{"compound": "Cs₂RuNO₅C₂Cl₃", "space_group": "P1̄, triclinic", "method": "r²SCAN", "elastic modulus c11 [GPa]": 26.7, "elastic modulus c12 [GPa]": 10.6, "elastic modulus c13 [GPa]": 10.7, "elastic modulus c22 [GPa]": 18.9, "elastic modulus c23 [GPa]": 11.8, "elastic modulus c33 [GPa]": 21.0}
{"compound": "Ga₄Rh₃Fe", "space_group": "P4/mmm, tetragonal", "method": "r²SCAN", "elastic modulus c11 [GPa]": 278, "elastic modulus c12 [GPa]": 128, "elastic modulus c13 [GPa]": 137, "elastic modulus c33 [GPa]": 237, "elastic modulus c44 [GPa]": 86.4, "elastic modulus c66 [GPa]": 83.4}